First-principles data

1. ZnRh2Se4 (Fd-3m), at 300 K: r2SCAN κL 14 W m⁻¹ K⁻¹, phonon thermal conductivity of the isotopically pure crystal 14 W m⁻¹ K⁻¹, κ_lat (grain size 100 nm) 6.1 W m⁻¹ K⁻¹, phonon thermal diffusivity 7.4 mm²/s, CV per unit volume 1.90 MJ/(m³ K), heat-capacity-weighted anharmonic linewidth-to-frequency ratio in percent 0.71
2. rhombohedral FrOsF6 (#148): r2SCAN volume 19 Å^3/atom
3. BaAu2Sn2 (I4/mmm): HSE12s lowest optical phonon frequency at Γ (imaginary shown as negative) 45.43 cm-1
4. FrLi2P (Pmmn): r2SCAN+rVV10 compression modulus 23 GPa
5. cubic Cu3AsS4 (#215): anisotropic Eliashberg theory in r2SCAN anisotropic Eliashberg Tc with the r2SCAN functional (incl. SOC correction, if any) 0.0 K
6. single-layer PdSe2 on a Sb(0001) electrode: r2SCAN+rVV10 with HSE06 band edges (remark: this method failed a lab check: a barrier's change between two contacts, against spectra) n-SBH 0.787 eV, p-SBH 1.458 eV
7. triclinic C4H14CaN2O7 (#2): r2SCAN+rVV10 shifted to the HSE06 gap long-wavelength refractive index 1.54, optical permittivity ε_opt 2.36, refractive index at 589 nm 1.55, long-wavelength refractive-index anisotropy 0.094, optical birefringence at 589 nm 0.099, Vd 64
8. hexagonal FeNi6Sn (#187): r2SCAN DOS at the Fermi level (SOC included) 0.82 per eV per atom
9. SrTl, (110) slab, thickness ≈ 8 Å, Li substituted for the outermost Sr: PBEsol mean distance to the closest neighbouring atom 3.172 Å, geometric thickness (center to center of the outermost atoms) 5.266 Å, distance from a substituted site to the nearest host atom in the film 3.032 Å
10. rhombohedral HfW2Mn9 (#166): r2SCAN average atomic basin volume of hafnium from Bader analysis 14.6 Å^3, average atomic basin volume of tungsten from Bader analysis 18.1 Å^3, average atomic basin volume of manganese from Bader analysis 12.7 Å^3
11. monoclinic Sr2Ni2SnSi3 (#8): PBEsol volume 19 Å^3/atom
12. rhombohedral BiSc3(BO3)4 (#155): r2SCAN shifted to the HSE06 gap + SOC long-wavelength refractive index 1.93, optical permittivity ε_opt 3.74, refractive index at 589 nm 1.98, long-wavelength refractive-index anisotropy 0.070, optical birefringence at 589 nm 0.075, Vd 29
13. monoclinic Ca4Ir2Ni2AlGa (#5): HISS electronic DOS in a window of about ±0.2 eV centered on the Fermi energy 0.392 states/eV per atom
14. cubic CrGe (#198): r2SCAN shear modulus of elasticity 70.6 GPa, Young's modulus 161 GPa, Poisson ratio 0.14, ρ 7.06 g/cm3, B 74.7 GPa, elastic anisotropy index Aᵁ 0.02
15. M'-YTaO4 (#13), temperature: 600 K: r2SCAN upper cut-off frequency enclosing 50% of the integrated spectral thermal conductivity κ(ω) 78 cm-1, upper cut-off frequency enclosing 90% of the integrated spectral thermal conductivity κ(ω) 407 cm-1
16. orthorhombic BiPt3O6 (#65): r2SCAN volume 13 Å^3/atom